At the r2SCAN+rVV10 level, Rb4O(CN2) in C2/m shows a net spin moment of 0.00 μB/atom.
At the a learned potential, quasi-harmonic to first order, on a structure that the potential relaxed and DFT didn't level, AgRb$_5$Sb$_2$ in R-3m shows a MLIP-predicted CLTE at T = 300 K, averaged over the three axes of 40.5 ppm/K, an average Grüneisen parameter at 300 K from a machine-learning potential of 1.89, a thermal pressure coefficient αK_T at 300 K (MLIP) of 1.93 MPa/K, a linear thermal expansion coefficient along the a axis at 300 K from a machine-learning potential of 48.6 ppm/K, a coefficient of thermal expansion in the b direction at 300 K calculated with a machine learning interatomic potential of 48.6 ppm/K and a linear thermal expansion coefficient α$_c$ at 300 K calculated with a machine learning interatomic potential of 24.4 ppm/K.
At the r2SCAN+U level, V$_2$FeMgO$_8$ in P-1 shows a formation energy per atom of -2.19 eV per atom.
According to PBEsol+D3(BJ), GaAl2P2Sb in I-4m2 (on the lattice of GaAl2P2As) has a directional harmonic mean hole mass ⟨1/m$_h$*⟩⁻¹ of 0.242 mₑ.